Simulation summary

With PET-OMat-S (machine-learned potential), we obtain for MgHg3S2Se2 (Fmm2) a G_VRH of 15.89 GPa, a VRH-averaged elastic modulus E of 42.77 GPa, a ν_VRH of 0.346, a longitudinal acoustic velocity (polycrystalline average) of 3.262 km s⁻¹, a shear sound speed (polycrystalline) of 1.584 km s⁻¹ and a θ_D from elastic constants of 174.9 K. Calculations on holes in CdI2-type MgI2 (P-3m1) with r²SCAN + SOC yield a thermoelectric power at 600 K and a carrier density of 1e+18 cm⁻³ of 672 uV/K, a thermoelectric power at 600 K and a carrier density of 1e+19 cm⁻³ of 475 uV/K, a thermoelectric power at 600 K and a carrier density of 1e+20 cm⁻³ of 282 uV/K and a thermoelectric power at 600 K and a carrier density of 1e+21 cm⁻³ of 113 uV/K. With r2SCAN, we obtain for the 57Fe Mössbauer spectrum of WFe₂P₁₂ (Pbcn, orthorhombic) a Fe isomer shift relative to α-Fe of -0.02 mm/s, an electric quadrupole splitting at the iron nucleus of 0.48 mm/s, a V_zz at the Fe nucleus of 2.89 ×10²¹ V/m² and an electric field gradient asymmetry η at the iron nucleus of 0.13. With strained cells' stresses (r²SCAN), we obtain for lithium aluminum diselenide (LiAlSe₂) (Pna2₁, orthorhombic) a longitudinal modulus C_L as entered in AMSET of 66 GPa. Experiment gives unstrained SiO2 (quartz, P3121) a band gap of 9.0 eV (approximate). Calculations on orthorhombic tridymite (silicon dioxide) (C222₁, orthorhombic) (+3.6% [001]/[100] shear strain) with HSE06 yield a theoretical E_g of 7.4 eV. Calculations on Ba₅Sr₆Ca (Immm, orthorhombic) with r2SCAN yield a formation energy from the elements of 0.0 eV atom⁻¹. Calculations on Ag2MnGaSe4 (Ama2) with TM yield an average DOS within approximately ±0.4 eV of the Fermi level of 0.396 states/eV per atom, a degree of spin polarisation around E_F of 42.01 % and a maximum atom-resolved spin moment of 4.090 Bohr magnetons. Calculations on Rb₂Co(H₂P₂O₇)₂·2H₂O (P-1, triclinic) with r²SCAN+U yield a √⟨u²⟩ per Cartesian component for Rb at 0 K of 0.057 Å, a √⟨u²⟩ per Cartesian component for Co at 0 K of 0.046 Å, a √⟨u²⟩ per Cartesian component for H at 0 K of 0.131 Å, a √⟨u²⟩ per Cartesian component for P at 0 K of 0.047 Å and a √⟨u²⟩ per Cartesian component for O at 0 K of 0.068 Å. Calculations on Ca₃Ni₂Sn₄ (C2/m, monoclinic) with r2SCAN (remark: metallic, and in good metals electrons carry most of the heat) yield a K/G of 2.02, a longitudinal elastic wave velocity (v_l) of 4.19 km s⁻¹, a speed of sound (transverse waves) of 2.29 km s⁻¹, a mean sound velocity v_m of 2.55 km s⁻¹, a Debye temperature T_D of 264 K and a κ_min of 0.59 W/m·K. With r²SCAN+rVV10, we obtain for trigonal Ti₃O (0001)/cubic AlSb (111)B (remark: this method failed a lab check: work of separation) a work per unit area to separate the interface into two free surfaces of 3.08 J/m². Calculations on Ga vacancy in Ga5As3S3 (Pmm2) (site 1a at 0 0 0) with r²SCAN with HSE06 band edges yield a no. of unpaired e⁻ (charge +1) of 0.00, a no. of unpaired e⁻ (charge -1) of 0.00, a no. of unpaired e⁻ (charge -2) of 1 and a no. of unpaired e⁻ (charge -3) of 0.00. With r²SCAN + SOC, we obtain for Co4Ni5 (I4/m) a spin magnetisation of 1.31 T. Calculations on NaAg₄Br₅ (I4/mmm, tetragonal) with vdW-DF-C09 yield a V/N of 23 A^3/atom. Calculations on ScPSe₂S₂ (P-1, triclinic) with r²SCAN + SOC yield an electrical conductivity per relaxation time σ/τ of the undoped material in its most conductive direction at 900 K of 0.00072 ×10¹⁸ per Ω m s, an undoped σ/τ along the second-best conducting axis at 900 K of 0.00059 ×10¹⁸ per Ω m s and an electrical conductivity divided by relaxation time (undoped, third-best conducting axis, 900 K) of 0.00014 ×10¹⁸ per Ω m s. With PBEsol, we obtain for In₅AlAs₂P₄ (P1, triclinic) (ε_biax = +0.5% in the (010) plane) a theoretical E_g of 0.6 eV. With r2SCAN, we obtain for Y2Pt4InSi3 (P-4m2) (remark: metallic, and in good metals electrons carry most of the heat) a K/G of 4.18, a longitudinal elastic wave velocity (v_l) of 4.34 km s⁻¹, a speed of sound (transverse waves) of 1.85 km s⁻¹, a mean sound velocity v_m of 2.09 km s⁻¹, a Debye temperature T_D of 237 K and a κ_min of 0.65 W/m·K. With r²SCAN shifted to the HSE06 gap, we obtain for MgO (P63/mmc) a lowest photon energy with direct absorption coefficient α_dir ≥ 1 μm⁻¹ of 6.06 eV, a theoretical absorption threshold measured from the band-gap energy of 0.04 eV, a lowest photon energy with direct absorption coefficient α_dir ≥ 10 μm⁻¹ of 6.99 eV, a 589 nm absorption coefficient due to k-conserving transitions of 0.00 per μm and a theoretical maximum power conversion efficiency of a 0.5 μm thick solar cell from direct absorption of 0.0 %. With HSE06 + SOC, we obtain for holes in ZrSnTe (P4/nmm, tetragonal) a thermoelectric power at 300 K and a carrier density of 1e+20 cm⁻³ of 30 uV/K and a thermoelectric power at 300 K and a carrier density of 1e+21 cm⁻³ of 38 uV/K. Calculations on Sc₄TeS₂ (Cmcm, orthorhombic) with r2SCAN (remark: metallic, and in good metals electrons carry most of the heat) yield a K/G of 2.53, a longitudinal elastic wave velocity (v_l) of 5.59 km s⁻¹, a speed of sound (transverse waves) of 2.84 km s⁻¹, a mean sound velocity v_m of 3.19 km s⁻¹, a Debye temperature T_D of 347 K and a κ_min of 0.84 W/m·K. With r²SCAN+rVV10 shifted to the HSE06 gap, we obtain for NpI3Br (Cmcm) a theoretical absorption threshold measured from the band-gap energy of 0.21 eV, a lowest photon energy with direct absorption coefficient α_dir ≥ 10 μm⁻¹ of 2.47 eV, a 589 nm absorption coefficient due to k-conserving transitions of 1.8 per μm and a theoretical maximum power conversion efficiency of a 0.5 μm thick solar cell from direct absorption of 18.9 %. Calculations on monoclinic TaAs₂ (100)/orthorhombic BaPdS₂ (110) with r²SCAN+rVV10 (remark: this method failed a lab check: work of separation) yield a work per unit area to separate the interface into two free surfaces of 0.699 J/m². With r²SCAN shifted to the HSE06 gap + SOC, we obtain for Bi₆MgO₄(AsO₄)₄ (P-1, triclinic) a lowest photon energy with direct absorption coefficient α_dir ≥ 1 μm⁻¹ of 4.39 eV, a theoretical absorption threshold measured from the band-gap energy of 0.08 eV, a lowest photon energy with direct absorption coefficient α_dir ≥ 10 μm⁻¹ of 4.64 eV, a 589 nm absorption coefficient due to k-conserving transitions of 0.00 per μm and a theoretical maximum power conversion efficiency of a 0.5 μm thick solar cell from direct absorption of 0.0 %. Calculations on orthorhombic CuSe₂ (001)/orthorhombic Ag₃PS₄ (110) with r²SCAN+rVV10 yield a closest atomic contact across the interface of 2.28 Å and a dipole potential step across the interface of -0.32 eV. Calculations on ordered BeSe₀.₂₅S₀.₇₅ (P-43m, cubic) (temperature: 300, mass of: Se, mass: 32.1) with Boltzmann equation in the hybrid HSE06, with Se's mass set to 32.1 yield a coherence fraction κ_C/κ_L at 300 K (HSE06 phonon BTE, one element's mass changed) of 1.06 %, a four-phonon scattering fraction for heat-carrying phonons at 300 K (BTE, HSE06, one element's mass changed) of 5.0 %, a MFP above which phonons carry half of the heat at 300 K (HSE06 Boltzmann transport, mass of one element altered) of 200.4 nm, an a-axis phonon thermal conductivity κ_ph at T = 300 K from HSE06 Boltzmann transport with one element's mass artificially changed of 128.34 W/m·K, a κ_L along b at 300 K (BTE, HSE06, one element's mass modified) of 128.34 W/m·K and a HSE06 phonon thermal conductivity in the c direction at 300 K from the Boltzmann transport equation with the mass of one atomic species changed of 128.34 W/m·K.